First-principles data

r²SCAN+U+rVV10 run on CoCrI6 (cobalt chromium iodide) (C2/c, #15) finished: magnetic moment = 0.6 μB/atom